bismuth orthoarsenate (I4_1/a)
functional: r²SCAN
unit-cell volume: 303.8 Å³
number of formula units Z: 4

InGaTe2 (R-3m)
functional: PET-OMat-S (machine-learned potential)
unit cell volume (hexagonal axes): 345.8 Å³
number of formula units Z: 3
volume per atom: 28.82 Å³

La2Cu2Al5Ga (Amm2)
functional: HSE06
unit cell volume: 391.3 Å³
number of atoms in the cell: 20

Nb3InC (Cmcm)
functional: GGA-PBEsol
conventional cell volume (Z = 4): 318.2 Å³
volume per atom: 15.91 Å³

In5GaAs2PSb3 (Pm)
functional: PET-MAD-S 1.6 (machine-learned potential)
volume of the unit cell: 360.8 Å³
number of atoms in the cell: 12

Sc3CuNi2 (P4/mmm)
functional: r²SCAN
conventional cell volume: 96.21 Å³
number of atoms in the cell: 6
volume per atom: 16.04 Å³

Cd2Pb2BiAs3 (C2)
functional: GGA-PBEsol
volume of the unit cell (Z = 2): 502.8 Å³

ZnPS3 (R-3)
functional: r2SCAN+D3(BJ)
cell volume (hexagonal axes): 586.9 Å³
number of formula units Z: 6

Au4BC (P4/mmm)
functional: GGA-PBEsol
unit cell volume: 87.89 Å³
number of atoms in the cell: 6

TaNbV3Al (R3m)
functional: HISS
volume of the unit cell (hexagonal axes): 267.9 Å³
number of formula units Z: 3

Sr2ZrPbO6 (P4/mmm)
functional: GGA-PBEsol
conventional cell volume: 145.8 Å³
number of formula units Z: 1

Y2Ag2Sn (P2/m)
functional: GGA-PBEsol
conventional cell volume: 114.0 Å³
number of formula units Z: 1

Ru2InSb5 (P2_1/c)
functional: r2SCAN+rVV10
volume of the unit cell: 1489 Å³
number of atoms in the cell: 64

IrSnTe4 (C2/m)
functional: GGA-PBEsol
unit cell volume (12 atoms): 326.1 Å³

HfTiCu2Si4 (P4mm)
functional: r²SCAN
unit cell volume: 114.6 Å³
number of formula units Z: 1

LuOCl (P4/nmm)
functional: rev-vdW-DF2
cell volume: 95.88 Å³
number of atoms in the cell: 6